Task: estimate the r2SCAN meta-GGA result for NbPt3Zn2 in P4/mmm.
Answer: ħω_p 5.83 eV, square root of the mean-square Fermi velocity 7.54 ×10⁵ m/s, bulk resistivity × electron mean free path 11.9 ×10⁻¹⁶ Ω m², minimum plasma energy ħω_p 5.78 eV, maximum plasma frequency 5.91 eV and ρ × λ (best axis) 11.7 ×10⁻¹⁶ Ω m²

Task: estimate the r²SCAN+rVV10 result for BaLaTe2 in P63/mmc.
Answer: ħω_p 3.10 eV, square root of the mean-square Fermi velocity 5.09 ×10⁵ m/s, bulk resistivity × electron mean free path 27.2 ×10⁻¹⁶ Ω m², minimum plasma energy ħω_p 2.91 eV, maximum plasma frequency 3.44 eV and ρ × λ (best axis) 22.2 ×10⁻¹⁶ Ω m²

Q: What does r2SCAN meta-GGA give for MgPtAu in Cm?
A: The ħω_p is 6.25 eV, the square root of the mean-square Fermi velocity is 10.3 ×10⁵ m/s, the bulk resistivity × electron mean free path is 13.4 ×10⁻¹⁶ Ω m², the minimum plasma energy ħω_p is 5.07 eV, the maximum plasma frequency is 7.32 eV and the ρ × λ (best axis) is 9.91 ×10⁻¹⁶ Ω m².

Q: What does r2SCAN meta-GGA give for Ba2RhCuZn6 in Fm-3m?
A: The ħω_p is 2.32 eV, the square root of the mean-square Fermi velocity is 3.83 ×10⁵ m/s and the bulk resistivity × electron mean free path is 40.4 ×10⁻¹⁶ Ω m².

Task: estimate the r2SCAN meta-GGA result for YAg5 in F-43m.
Answer: ħω_p 4.01 eV, square root of the mean-square Fermi velocity 4.48 ×10⁵ m/s and bulk resistivity × electron mean free path 15.9 ×10⁻¹⁶ Ω m²

Task: estimate the r2SCAN meta-GGA result for Y7Pt5In6Ge3 in P-6.
Answer: ħω_p 2.46 eV, square root of the mean-square Fermi velocity 4.52 ×10⁵ m/s, bulk resistivity × electron mean free path 38.9 ×10⁻¹⁶ Ω m², minimum plasma energy ħω_p 1.06 eV, maximum plasma frequency 3.98 eV and ρ × λ (best axis) 14.8 ×10⁻¹⁶ Ω m²

Q: What does r2SCAN meta-GGA give for Ti5NbAl4 in P4/mmm?
A: The ħω_p is 2.99 eV, the square root of the mean-square Fermi velocity is 3.09 ×10⁵ m/s, the bulk resistivity × electron mean free path is 18.7 ×10⁻¹⁶ Ω m², the minimum plasma energy ħω_p is 0.99 eV, the maximum plasma frequency is 3.60 eV and the ρ × λ (best axis) is 13.1 ×10⁻¹⁶ Ω m².

Task: estimate the r2SCAN meta-GGA result for La2Rh3Ga5 in Ibam.
Answer: ħω_p 2.47 eV, square root of the mean-square Fermi velocity 3.07 ×10⁵ m/s, bulk resistivity × electron mean free path 27.2 ×10⁻¹⁶ Ω m², minimum plasma energy ħω_p 2.07 eV, maximum plasma frequency 2.79 eV and ρ × λ (best axis) 21.6 ×10⁻¹⁶ Ω m²

Q: What does r2SCAN meta-GGA give for Sc3RhAl3Ge2 in P-62m?
A: The ħω_p is 2.72 eV, the square root of the mean-square Fermi velocity is 4.07 ×10⁵ m/s, the bulk resistivity × electron mean free path is 28.3 ×10⁻¹⁶ Ω m², the minimum plasma energy ħω_p is 2.65 eV, the maximum plasma frequency is 2.85 eV and the ρ × λ (best axis) is 23.1 ×10⁻¹⁶ Ω m².

Q: What does r2SCAN meta-GGA give for Ti3NbSn2N2 in P3m1?
A: The ħω_p is 4.98 eV, the square root of the mean-square Fermi velocity is 4.97 ×10⁵ m/s, the bulk resistivity × electron mean free path is 11.2 ×10⁻¹⁶ Ω m², the minimum plasma energy ħω_p is 3.14 eV, the maximum plasma frequency is 5.68 eV and the ρ × λ (best axis) is 8.57 ×10⁻¹⁶ Ω m².

Task: estimate the r2SCAN meta-GGA result for La8ZnSi2 in C2/m.
Answer: ħω_p 2.38 eV, square root of the mean-square Fermi velocity 2.56 ×10⁵ m/s, bulk resistivity × electron mean free path 23.8 ×10⁻¹⁶ Ω m², minimum plasma energy ħω_p 2.14 eV, maximum plasma frequency 2.50 eV and ρ × λ (best axis) 21.5 ×10⁻¹⁶ Ω m²

Task: estimate the r2SCAN meta-GGA result for Mg2Co3P in R-3m.
Answer: ħω_p 3.25 eV, square root of the mean-square Fermi velocity 4.12 ×10⁵ m/s, bulk resistivity × electron mean free path 24.1 ×10⁻¹⁶ Ω m², minimum plasma energy ħω_p 2.45 eV, maximum plasma frequency 4.45 eV and ρ × λ (best axis) 15.3 ×10⁻¹⁶ Ω m²

Q: What does r2SCAN meta-GGA give for Y2IrPt3Ga4 in P-4m2?
A: The ħω_p is 4.49 eV, the square root of the mean-square Fermi velocity is 4.95 ×10⁵ m/s, the bulk resistivity × electron mean free path is 13.8 ×10⁻¹⁶ Ω m², the minimum plasma energy ħω_p is 3.80 eV, the maximum plasma frequency is 4.79 eV and the ρ × λ (best axis) is 12.3 ×10⁻¹⁶ Ω m².

Task: estimate the r2SCAN meta-GGA result for La2AgIn3 in Cm.
Answer: ħω_p 2.50 eV, square root of the mean-square Fermi velocity 3.17 ×10⁵ m/s, bulk resistivity × electron mean free path 29.6 ×10⁻¹⁶ Ω m², minimum plasma energy ħω_p 2.21 eV, maximum plasma frequency 2.75 eV and ρ × λ (best axis) 25.5 ×10⁻¹⁶ Ω m²

Q: What does r2SCAN meta-GGA give for La2Rh4BiAs3 in P-4m2?
A: The ħω_p is 2.99 eV, the square root of the mean-square Fermi velocity is 3.31 ×10⁵ m/s, the bulk resistivity × electron mean free path is 19.4 ×10⁻¹⁶ Ω m², the minimum plasma energy ħω_p is 2.47 eV, the maximum plasma frequency is 3.22 eV and the ρ × λ (best axis) is 16.5 ×10⁻¹⁶ Ω m².

Q: What does r2SCAN meta-GGA give for TiNb6In2 in C2/m?
A: The ħω_p is 2.21 eV, the square root of the mean-square Fermi velocity is 2.11 ×10⁵ m/s, the bulk resistivity × electron mean free path is 23.0 ×10⁻¹⁶ Ω m², the minimum plasma energy ħω_p is 1.98 eV, the maximum plasma frequency is 2.51 eV and the ρ × λ (best axis) is 17.9 ×10⁻¹⁶ Ω m².